DFT results

When MgSiF6 (space group R-3) is calculated with r²SCAN, quasi-harmonic to first order, at constant pressure, with the electrons' part, if any, the r2SCAN isobaric heat capacity at 300 K is 149.6 J/(mol K).